cubic ScB12
functional: r2SCAN
B–B nearest-neighbor distance: 1.69 Å
nearest-neighbour Sc–B distance: 2.75 Å